First-principles data

With r2SCAN+rVV10, we obtain for Hf2PSe (R3m) a density of states N(E) averaged over approximately EF ± 0.2 eV of 0.561 states/eV per atom and a mean magnitude of the group velocity on the Fermi surface of 4.972 10⁵ m/s.

Calculations on PbSe (Pm-3m) (at 4 GPa) with MS-B86bl (remark: doubtful) yield a density of states N(E) averaged over approximately EF ± 0.2 eV of 0.434 states/eV per atom.

Calculations on the (110) AuMg2Rh surface (P4/mmm) (film thickness 9.1 Å) with PBEsol yield a density of states N(E) averaged over approximately EF ± 0.2 eV of 0.407 states/eV per atom.

With r2SCAN, we obtain for Ca3MgO (Pm-3m) (with the lattice vectors of Ba3MgO) a density of states N(E) averaged over approximately EF ± 0.2 eV of 0.516 states/eV per atom.

Calculations on NbRh (P2/m) (at 12 GPa) with HSE06 yield a density of states N(E) averaged over approximately EF ± 0.2 eV of 0.758 states/eV per atom.

With HSE06, we obtain for TiHfCN (I-4m2) a density of states N(E) averaged over approximately EF ± 0.2 eV of 0.223 states/eV per atom.

Calculations on EuRu2SiP (I4mm) with PBEsol yield a density of states N(E) averaged over approximately EF ± 0.2 eV of 1.174 states/eV per atom, a spin polarization near the Fermi level of 67.73 % and a maximum local spin moment of 6.411 μB.

Calculations on Ir2PdZn3 (Cmmm) with PBEsol yield a density of states N(E) averaged over approximately EF ± 0.2 eV of 0.460 states/eV per atom, a G_Hill of 84.37 GPa, an isotropic Young's modulus in the Voigt–Reuss–Hill (VRH) scheme of 223.7 GPa, a Voigt-Reuss-Hill Poisson ratio ν_VRH of 0.326, a longitudinal sound velocity vl (polycrystalline) of 4.803 km s⁻¹ and a speed of sound (shear waves, polycrystal) of 2.443 km s⁻¹.

Calculations on ordered Zr0.25Ti0.75Si (Cm) (+1% uniaxial deformation along [100]) with r2SCAN yield a density of states N(E) averaged over approximately EF ± 0.2 eV of 0.355 states/eV per atom, an E(ε) − E(0) of 0.797 meV atom⁻¹ and a σ_uniaxial (tensile > 0) of 1.681 GPa.

Calculations on GeIn4Te3 (I4/mmm) with r2SCAN yield a density of states N(E) averaged over approximately EF ± 0.2 eV of 0.298 states/eV per atom.

With PBEsol+U+SOC, we obtain for L21 GdInPd2 (biaxially strained by +2% in the (001) plane) a density of states N(E) averaged over approximately EF ± 0.2 eV of 0.589 states/eV per atom, a maximum local spin moment of 6.883 μB and a highest atom-resolved orbital moment mL in absolute value of 0.003 μB.

Calculations on C2HfN2Zr3 (Pmmm) with r2SCAN+SOC yield a density of states N(E) averaged over approximately EF ± 0.2 eV of 0.228 states/eV per atom.

Calculations on GaTaY (P4/nmm) with WC yield a density of states N(E) averaged over approximately EF ± 0.2 eV of 0.695 states/eV per atom.

Calculations on the (101) AgAl6 surface (I4/mmm) (film thickness 8.6 Å) with LDA yield a density of states N(E) averaged over approximately EF ± 0.2 eV of 0.411 states/eV per atom.

With vdW-DF3-opt2, we obtain for CSi3 (P-4m2) (biaxially strained by +0.8% in the (001) plane) a density of states N(E) averaged over approximately EF ± 0.2 eV of 0.102 states/eV per atom, an E(ε) − E(0) of 1.190 meV atom⁻¹ and an average in-plane stress (tensile positive) of 1.735 GPa.

Calculations on Bi2Hf5N3 (R-3m) (with the lattice vectors of Hf5In2N3) with r2SCAN yield a density of states N(E) averaged over approximately EF ± 0.2 eV of 0.401 states/eV per atom.

Calculations on Lu4SnC2Bi (P-6m2) (on the lattice of Lu4SnC2Sb) with PBEsol yield a density of states N(E) averaged over approximately EF ± 0.2 eV of 0.343 states/eV per atom.

With WC, we obtain for Al2As3In2Sb (Cmmm) a density of states N(E) averaged over approximately EF ± 0.2 eV of 0.485 states/eV per atom.

With PBEsol, we obtain for a film with its surfaces parallel to the (010) planes of Rh2Sc7Se2 (slab thickness of about 14 Å, indexed in the ordered cell, Rh atoms nearest the surface replaced with Ir) a density of states N(E) averaged over approximately EF ± 0.2 eV of 0.948 states/eV per atom.

Calculations on Pt2S2Se4Zr (P3m1) with r2SCAN+D3(BJ)+SOC yield a density of states N(E) averaged over approximately EF ± 0.2 eV of 0.105 states/eV per atom.

With PBEsol, we obtain for Ca2Cu2Ga (C2/c) a density of states N(E) averaged over approximately EF ± 0.2 eV of 0.590 states/eV per atom.

With r2SCAN, we obtain for Co6MnV (P-6m2) a density of states N(E) averaged over approximately EF ± 0.2 eV of 1.202 states/eV per atom, a G_Hill of 151.3 GPa, an isotropic Young's modulus in the Voigt–Reuss–Hill (VRH) scheme of 386.3 GPa, an elastic constant C11 of 509.6 GPa, an elastic constant C12 of 188.1 GPa and an elastic constant C13 of 157.9 GPa.

Calculations on Ca2PtIn (P4/mmm) with r2SCAN yield a density of states N(E) averaged over approximately EF ± 0.2 eV of 0.468 states/eV per atom.

Calculations on Ge2IrPt (Pmc21) with LDA yield a density of states N(E) averaged over approximately EF ± 0.2 eV of 0.154 states/eV per atom.

Calculations on the (001) surface of TiMoAl4 (Imma) (12.1 Å film) with r2SCAN yield a density of states N(E) averaged over approximately EF ± 0.2 eV of 0.443 states/eV per atom and a maximum local spin moment of 0.503 μB.

With r2SCAN, we obtain for AuCuHfSn4Zr (Pmm2) a density of states N(E) averaged over approximately EF ± 0.2 eV of 0.457 states/eV per atom.

Calculations on CTa2V (P63/mmc) (with the lattice vectors of Ta2AlC) with PBEsol yield a density of states N(E) averaged over approximately EF ± 0.2 eV of 1.075 states/eV per atom, a spin polarization near the Fermi level of -1.16 % and a maximum local spin moment of 0.652 μB.

With PBEsol+SOC, we obtain for Pd2Ta3 (I4/mmm) (with the lattice vectors of V3Pd2) a density of states N(E) averaged over approximately EF ± 0.2 eV of 0.643 states/eV per atom.

With HISS, we obtain for ordered ZrIn0.5Al0.5 (P4/mmm) (biaxially strained by -0.5% in the (100) plane) a density of states N(E) averaged over approximately EF ± 0.2 eV of 0.465 states/eV per atom, a mean magnitude of the group velocity on the Fermi surface of 5.593 10⁵ m/s, an E(ε) − E(0) of 0.861 meV atom⁻¹ and an average in-plane stress (tensile positive) of -1.234 GPa.

Calculations on As2Sc3Te (P-3m1) with LAK yield a density of states N(E) averaged over approximately EF ± 0.2 eV of 0.290 states/eV per atom.

With PBEsol, we obtain for Br6Cs2Ta (Fm-3m) a density of states N(E) averaged over approximately EF ± 0.2 eV of 1.014 states/eV per atom, a G_Hill of 6.72 GPa, an isotropic Young's modulus in the Voigt–Reuss–Hill (VRH) scheme of 16.96 GPa, an elastic constant C11 of 18.33 GPa, an elastic constant C12 of 8.65 GPa and an elastic constant C44 of 8.37 GPa.

With PBEsol, we obtain for a film with its surfaces parallel to the (100) planes of Ba6CaMg (film thickness ca. 10 Å, Miller indices {110} in the underlying tetragonal lattice, Eu substitution at the outermost Ca positions) a density of states N(E) averaged over approximately EF ± 0.2 eV of 1.598 states/eV per atom, a spin polarization near the Fermi level of 4.13 % and a maximum local spin moment of 7.273 μB.